Calculated properties

GGA-PBEsol run on Pb2NiN2 (I4/mmm, tetragonal), on the lattice of Ca2NiN2 (remark: doubtful: it relaxed to a cell whose proportions differ from the given one's by over 8%) finished: calculated band gap = 0.00 eV
TM run on Cs2NaTaSe4 (I-42m, tetragonal) finished: volume = 33.9 Å^3/atom
r²SCAN run on Nb9Pt4Ge (I4/mcm, tetragonal) finished: unscreened intraband plasma energy = 2.23 eV, lowest unscreened intraband plasma energy over electric-field directions = 1.97 eV, lowest plasmon frequency = 15.81 eV, quasi-static Q_LSPR (−ε_1/ε_2) at 633 nm = 0.10, absorptance averaged over the solar spectrum in the opaque limit = 36 %, light transmittance τ_v of a 10 nm layer = 15 %
r²SCAN run on Ca2MgPd2Ga5 (P4/mbm, tetragonal) finished: hyperbolic spectral bandwidth Δ(ħω) = 0.00 eV, average interband ε₂ between 800 and 2500 nm = 49
r²SCAN run on SrCuAuGe2 (I-4m2, tetragonal) finished: elastic modulus c11 = 144 GPa, elastic modulus c13 = 58.6 GPa, elastic modulus c33 = 138 GPa, elastic modulus c66 = 24.7 GPa
r2SCAN+D3(BJ) run on HfZrIrW3 (R3m) finished: volume = 17.6 Å^3/atom
r2SCAN+rVV10 run on Ba12Rh5Ag (C2/m, monoclinic) finished: plasma frequency = 2.28 eV, r.m.s. Fermi speed = 3.41 ×10⁵ m/s, ρλ = 34.1 ×10⁻¹⁶ Ω m², ω_p,min = 2.10 eV, max. plasma freq. = 2.56 eV, ρ_0λ along the best axis = 27.3 ×10⁻¹⁶ Ω m²
r2SCAN+U+rVV10 run on YMnCl6 (C2, monoclinic) finished: shortest Mn–Cl bond length = 2.29 Å, shortest Y–Cl bond length = 2.60 Å
HSE run on RbY(SeO3)2 (Pnma) finished: optical permittivity ε_opt = 2.83, refractive index = 1.68, birefringence = 0.102, optical reflectivity at photon energies below E_g = 0.065, clamped-ion polarisability = 15.9 Å³ per formula unit
r2SCAN+rVV10 run on MnPS4 (C2/m) finished: bulk modulus B_0 = 44 GPa
r2SCAN+U+rVV10 run on Na2MnCl4 (Cmmm) finished: electron effective mass along the c axis = 0.82 m_e, electron effective mass along the a axis = 35 m_e
HSE run on AuAl (P6/mmm, hexagonal) finished: density of electronic states g(E) within roughly 0.2 eV on either side of the Fermi level = 0.305 states/eV per atom
HSE run on In2B2PAs3 (Cm), (010) surface, 7.5 Å film finished: surface ionization potential (IP) = 4.67 eV
r²SCAN run on EuOs2P2 (I4/mmm) finished: occupied P 3p band centre relative to E_F = -5.33 eV
r2SCAN+rVV10 with HSE06 band edges run on palladium(111) [Fm-3m]/bismuth selenide (0001) [R-3m] (remark: this method failed a lab check: a barrier's change between two metals on one substrate) finished: hole injection barrier = 0.821 eV
r²SCAN run on Ra2Cu2US5 (C2/m) finished: electron effective mass = 8.30 m_e
HSEsol run on ZnAlPSe (R3m, rhombohedral), no spin finished: calculated band gap = 2.45 eV
r2SCAN+U run on Suzuki-type Na6FeCl8 finished: avg. spin mag. moment per Fe (own + induced) = 4 μB
r²SCAN run on FrNp2O6 (P-1, triclinic) finished: volume = 19.6 Å^3/atom
r2SCAN+rVV10 run on amorphous Al0.39Zr0.39Ga0.17Ti0.05O1.72 (remark: a learned potential made the glass) finished: average Z*(Al) = 2.98 e, average Z*(Ga) = 3.06 e, average Z*(O) = -2.21 e, average Z*(Ti) = 4.26 e, average Z*(Zr) = 4.87 e
r²SCAN run on ScNi2RuB (P4/mmm, tetragonal) finished: reflectivity (450 nm) = 50 %, reflectivity (550 nm) = 57 %, reflectivity (633 nm) = 59 %, reflectivity (650 nm) = 58 %
r2SCAN+rVV10 run on Tl2CeU2S6 (C2/m, monoclinic) finished: formation energy from the elements = -1.55 eV per atom
GGA-PBEsol run on K4Ca4AsP3 (P-1) finished: volume = 31.0 Å^3/atom
r²SCAN run on NaCuZnF6 (P-31c) finished: E above hull = 0.0 meV/atom, atomization energy per atom = 3.61 eV per atom, density = 3.96 g/cc
r²SCAN run on HfZrC(201) surface (C2/m, monoclinic) finished: specific surface energy = 1.98 J m-2
r²SCAN run on Pt4Cu (I4/m, tetragonal) finished: lowest optical-branch frequency at the BZ center (negative for an imaginary mode) = 98.66 cm^-1
BLYP run on Na3Li(SO4)2·6H2O (R3c) finished: formation energy from the elements = -1.33 eV per atom
SevenNet-l3i5 (machine-learned potential) run on MgZn5SeTe5 (P3m1), Au substituting for Mg, 1 in 4 finished: substitutional energy = 2.58 eV
r2SCAN+rVV10 run on Cu2MoTe4 (I-42m, tetragonal) finished: density = 6.31 g/cc, ΔE vs. competing phases = 53 meV/atom, atomization energy per atom = 3.59 eV per atom
r²SCAN run on Sc6In2O(100) surface (Fm-3m, cubic) finished: specific surface energy = 1.26 J m-2
r²SCAN run on Nb5Ge2As (I4/mcm, tetragonal) finished: Nb 4d orbital occupancy per atom = 4.3, occupied Nb 4d band centre relative to E_F = -2.75 eV, Ge 4s orbital occupancy per atom = 1.2, occupied Ge 4s band centre relative to E_F = -10.14 eV, Ge 4p orbital occupancy per atom = 2.8, occupied Ge 4p band centre relative to E_F = -4.22 eV
r2SCAN+rVV10 run on InS (R-3m) finished: dν/dP of the highest-wavenumber mode = 6.9 cm-1/GPa, mode gamma of the highest-energy phonon = 0.67, lowest mode gamma of vibrations at 50 cm-1 or higher = 0.3, B = 29 GPa